Simulation summary

When C49-TiSi₂ is calculated with DFT (PBE), the unit-cell volume is 172.2 Å³ and the number of atoms in the cell is 12.
We ran PET-OMat-S (machine-learned potential) on Li₂PdO₂ (space group Immm) and found that its unit-cell volume is 106.5 Å³ and its number of formula units Z is 2.
When Fe₂SnBr₈ (space group C2/m) is calculated with r2SCAN+U+rVV10, the unit-cell volume (22 atoms) is 723.1 Å³ and the volume per atom is 32.87 Å³.
When Au₅Tl (space group P6/mmm) is calculated with DFT (r2SCAN), the cell volume (6 atoms) is 126.1 Å³ and the volume per atom is 21.02 Å³.
We ran DFT (LDA) on Ba2PbTiO6 (space group Fm-3m) and found that its conventional cell volume is 544.2 Å³ and its number of formula units Z is 4.
We ran HSE06+D3 on Bi₄SnTe₇ (space group P3̄m1) and found that its volume of the unit cell (Z = 1) is 384.4 Å³ and its volume per atom is 32.03 Å³.
When PtCu₆Al (space group P6̄m2) is calculated with DFT (PBEsol), the unit cell volume is 97.70 Å³ and the number of formula units Z is 1.
When V₃Ir₂ (space group P4/mmm) is calculated with DFT (PBEsol), the cell volume V is 133.9 Å³ and the number of formula units Z is 2.
When LaTi₂AlC (space group P4/mmm) is calculated with PET-OMat-S (machine-learned potential), the unit cell volume (Z = 1) is 95.31 Å³.
We ran optB88-vdW on TiSnPtS6 (space group P3m1) and found that its conventional cell volume (Z = 1) is 187.9 Å³.
We ran r2SCAN+rVV10 on CuZn₂GaTe₄ (space group I4̄2m) and found that its volume of the conventional unit cell is 439.8 Å³, its number of formula units Z is 2 and its volume per atom is 27.49 Å³.
When TiGeO₄ (space group I4̄m2) is calculated with DFT (PBEsol), the volume of the conventional unit cell is 132.4 Å³, the number of formula units Z is 2 and the volume per atom is 11.04 Å³.
When LuTiVB₆ (space group P6/mmm) is calculated with DFT (r2SCAN), the unit cell volume (Z = 2) is 162.0 Å³ and the volume per atom is 9.000 Å³.
When L12 PuAl₃ is calculated with MACE-MPA-0 (machine-learned potential), the unit cell volume (Z = 1) is 77.94 Å³.
When MnBiAsO5 (space group P-1) is calculated with DFT (PBEsol), the unit cell volume (16 atoms) is 218.9 Å³ and the volume per atom is 13.68 Å³.
When Lu₃Ni₂Ga₄ (space group Pnma) is calculated with DFT (r2SCAN), the unit cell volume is 631.8 Å³, the number of formula units Z is 4 and the volume per atom is 17.55 Å³.